{"compound": "CaAg2La", "space_group": "Fm-3m", "method": "PET-OMAD-S (machine-learned potential)", "lowest optical phonon at the zone centre (negative if imaginary) [cm⁻¹]": 65.00, "mean linear thermal expansion coefficient at 300 K [10⁻⁶/K]": 15.76, "mean Grüneisen parameter at 300 K": 1.432, "heat capacity at constant pressure at 300 K [J/(mol K)]": 99.84, "entropy at 298.15 K [J/(mol K)]": 191.76}
{"compound": "GeSi3", "space_group": "Cmcm", "method": "PET-OMAD-S (machine-learned potential)", "lowest optical phonon at the zone centre (negative if imaginary) [cm⁻¹]": 71.37, "mean linear thermal expansion coefficient at 300 K [10⁻⁶/K]": 2.690, "mean Grüneisen parameter at 300 K": 0.396, "heat capacity at constant pressure at 300 K [J/(mol K)]": 83.48, "entropy at 298.15 K [J/(mol K)]": 92.68}
{"compound": "MgCu2Cd", "space_group": "Fm-3m", "method": "r²SCAN", "lowest optical phonon at the zone centre (negative if imaginary) [cm⁻¹]": 116.2, "mean linear thermal expansion coefficient at 300 K [10⁻⁶/K]": 20.13, "mean Grüneisen parameter at 300 K": 2.145, "heat capacity at constant pressure at 300 K [J/(mol K)]": 99.36, "entropy at 298.15 K [J/(mol K)]": 151.08}
{"compound": "GeSi5", "space_group": "Imm2", "method": "PET-OMAD-S (machine-learned potential)", "lowest optical phonon at the zone centre (negative if imaginary) [cm⁻¹]": 108.6, "mean linear thermal expansion coefficient at 300 K [10⁻⁶/K]": 2.593, "mean Grüneisen parameter at 300 K": 0.391, "heat capacity at constant pressure at 300 K [J/(mol K)]": 123.72, "entropy at 298.15 K [J/(mol K)]": 133.02}
{"compound": "TiRhAs", "space_group": "F-43m", "method": "r²SCAN", "lowest optical phonon at the zone centre (negative if imaginary) [cm⁻¹]": 217.7, "mean linear thermal expansion coefficient at 300 K [10⁻⁶/K]": 7.060, "mean Grüneisen parameter at 300 K": 1.596, "heat capacity at constant pressure at 300 K [J/(mol K)]": 69.36, "entropy at 298.15 K [J/(mol K)]": 83.94}
{"compound": "CaMg5P4", "space_group": "P-3m1", "method": "GGA-PBEsol", "lowest optical phonon at the zone centre (negative if imaginary) [cm⁻¹]": 90.83, "mean electronic relative permittivity": 8.716, "mean linear thermal expansion coefficient at 300 K [10⁻⁶/K]": 14.33, "mean Grüneisen parameter at 300 K": 1.444, "heat capacity at constant pressure at 300 K [J/(mol K)]": 227.4, "entropy at 298.15 K [J/(mol K)]": 262.2}
{"compound": "wurtzite GaP", "space_group": "P63mc", "measured": "GaP (F-43m): linear thermal expansion coefficient = 4.65 10⁻⁶/K (300 K), Grüneisen parameter = 0.76 (high-temperature value, thermal expansion), heat capacity = 43.8 J/(mol K) (298 K); GaP (zincblende, F-43m): linear thermal expansion coefficient = 5.3 10⁻⁶/K (300 K)", "method": "GGA-PBEsol", "lowest optical phonon at the zone centre (negative if imaginary) [cm⁻¹]": 73.48, "mean linear thermal expansion coefficient at 300 K [10⁻⁶/K]": 4.754, "thermal expansion coefficient across the c axis at 300 K [10⁻⁶/K]": 4.705, "thermal expansion coefficient along the c axis at 300 K [10⁻⁶/K]": 4.854, "mean Grüneisen parameter at 300 K": 0.670, "heat capacity at constant pressure at 300 K [J/(mol K)]": 43.78}
{"compound": "TeO3", "space_group": "R-3c", "system": "at 2 GPa", "method": "PET-OMAD-S (machine-learned potential)", "lowest optical phonon at the zone centre (negative if imaginary) [cm⁻¹]": 167.2, "mean linear thermal expansion coefficient at 300 K [10⁻⁶/K]": 8.762, "thermal expansion coefficient across the c axis at 300 K [10⁻⁶/K]": 9.983, "thermal expansion coefficient along the c axis at 300 K [10⁻⁶/K]": 6.320, "mean Grüneisen parameter at 300 K": 0.972, "heat capacity at constant pressure at 300 K [J/(mol K)]": 74.68}
{"compound": "RuPt", "space_group": "P4/nmm", "method": "GGA-PBEsol", "lowest optical phonon at the zone centre (negative if imaginary) [cm⁻¹]": 95.04, "mean linear thermal expansion coefficient at 300 K [10⁻⁶/K]": 7.144, "mean Grüneisen parameter at 300 K": 2.351, "heat capacity at constant pressure at 300 K [J/(mol K)]": 49.34, "entropy at 298.15 K [J/(mol K)]": 67.80}
{"compound": "YInN2", "space_group": "I41/amd", "method": "PET-OMAD-S (machine-learned potential)", "lowest optical phonon at the zone centre (negative if imaginary) [cm⁻¹]": 121.9, "mean linear thermal expansion coefficient at 300 K [10⁻⁶/K]": 9.392, "thermal expansion coefficient across the c axis at 300 K [10⁻⁶/K]": 8.475, "thermal expansion coefficient along the c axis at 300 K [10⁻⁶/K]": 11.22, "mean Grüneisen parameter at 300 K": 1.786, "heat capacity at constant pressure at 300 K [J/(mol K)]": 85.16}
{"compound": "MgRh2In", "space_group": "Fm-3m", "method": "r²SCAN", "lowest optical phonon at the zone centre (negative if imaginary) [cm⁻¹]": 169.1, "mean linear thermal expansion coefficient at 300 K [10⁻⁶/K]": 10.07, "mean Grüneisen parameter at 300 K": 1.877, "heat capacity at constant pressure at 300 K [J/(mol K)]": 95.56, "entropy at 298.15 K [J/(mol K)]": 126.16}
{"compound": "MgScIrNi", "space_group": "F-43m", "method": "r²SCAN", "lowest optical phonon at the zone centre (negative if imaginary) [cm⁻¹]": 144.3, "mean linear thermal expansion coefficient at 300 K [10⁻⁶/K]": 10.46, "mean Grüneisen parameter at 300 K": 1.704, "heat capacity at constant pressure at 300 K [J/(mol K)]": 94.44, "entropy at 298.15 K [J/(mol K)]": 123.16}
{"compound": "HfGeS", "space_group": "P4/nmm", "method": "PET-OMAD-S (machine-learned potential)", "lowest optical phonon at the zone centre (negative if imaginary) [cm⁻¹]": 90.26, "mean linear thermal expansion coefficient at 300 K [10⁻⁶/K]": 9.143, "thermal expansion coefficient across the c axis at 300 K [10⁻⁶/K]": 9.065, "thermal expansion coefficient along the c axis at 300 K [10⁻⁶/K]": 9.299, "mean Grüneisen parameter at 300 K": 1.597, "heat capacity at constant pressure at 300 K [J/(mol K)]": 70.05}
{"compound": "Ag3Ge", "space_group": "Pm-3m", "method": "GGA-PBEsol", "lowest optical phonon at the zone centre (negative if imaginary) [cm⁻¹]": 87.21, "mean linear thermal expansion coefficient at 300 K [10⁻⁶/K]": 20.46, "mean Grüneisen parameter at 300 K": 2.750, "heat capacity at constant pressure at 300 K [J/(mol K)]": 103.44, "entropy at 298.15 K [J/(mol K)]": 180.32}
{"compound": "Y2ZrAs3", "space_group": "I4/mmm", "method": "GGA-PBEsol", "lowest optical phonon at the zone centre (negative if imaginary) [cm⁻¹]": 81.24, "mean linear thermal expansion coefficient at 300 K [10⁻⁶/K]": 9.719, "mean Grüneisen parameter at 300 K": 1.579, "heat capacity at constant pressure at 300 K [J/(mol K)]": 145.14, "entropy at 298.15 K [J/(mol K)]": 206.16}
{"compound": "stannite Cu2CdGeSe4", "space_group": "I-42m", "method": "PET-OMAD-S (machine-learned potential)", "lowest optical phonon at the zone centre (negative if imaginary) [cm⁻¹]": 47.32, "mean linear thermal expansion coefficient at 300 K [10⁻⁶/K]": 8.435, "mean Grüneisen parameter at 300 K": 0.910, "heat capacity at constant pressure at 300 K [J/(mol K)]": 191.60, "entropy at 298.15 K [J/(mol K)]": 311.84}